First-principles data

Compound; Symmetry; Functional; Result
Ca2Co4Ge3P; No. 99; PBEsol; cell volume (Z = 1) 150.9 Å³
YbAs; Fm-3m; HSE06; cell volume (Z = 4) 203.5 Å³
Hf4GeB6; No. 187; r2SCAN; "cell volume 126.3 Å³; number of atoms in the cell 11"
LiCo2Tl; No. 194; PBEsol; cell volume (Z = 2) 114.4 Å³